Computed values

At the AM05 level, tetragonal V3Sn (space group P4/mmm, no. 123) shows a unit cell volume of 59.33 Å³ and a number of formula units Z of 1.
According to GGA-PBE, cubic potassium hexafluoromolybdate(III) (K3MoF6) (space group Fm-3m, no. 225) has a unit cell volume of 759.7 Å³ and a number of atoms in the cell of 40.
According to r²SCAN, monoclinic Li2Be2O3 (space group C2/m, no. 12) has a unit cell volume of 105.8 Å³, a number of formula units Z of 2 and a volume per atom of 7.560 Å³.
At the WC level, HfTiWN3 (space group P3m1) shows a unit cell volume (Z = 1) of 61.95 Å³ and a volume per atom of 10.32 Å³.
According to rev-vdW-DF2, tetragonal NbNO (space group I4_1md, no. 109) has a unit cell volume (12 atoms) of 162.5 Å³ and a volume per atom of 13.54 Å³.
At the HSE level, Cu3NiTe4 (space group P-43m) shows a unit cell volume of 195.5 Å³ and a number of formula units Z of 1.
According to r2SCAN+U, triclinic Sr6MnIn(BO3)6 (space group P-1, no. 2) has a unit cell volume (Z = 1) of 385.9 Å³.
According to LDA, alpha-ditantalum carbide (space group P-3m1, no. 164) has a unit cell volume (3 atoms) of 40.35 Å³.
At the r2SCAN+rVV10 level, rhombohedral lutetium oxide fluoride (LuOF) (space group R-3m, no. 166) shows a unit cell volume (hexagonal axes) of 240.8 Å³ and a number of formula units Z of 6.
According to HSE, tetragonal NbVPd2 (space group P4/mmm, no. 123) has a unit cell volume (4 atoms) of 59.45 Å³.
At the r2SCAN0 level, orthorhombic cupric sulfate (CuSO4) (space group Pnma, no. 62) shows a unit cell volume of 268.3 Å³ and a number of atoms in the cell of 24.
At the r²SCAN level, orthorhombic LaAu3Zn5 (space group Pnma, no. 62) shows a unit cell volume (36 atoms) of 658.4 Å³.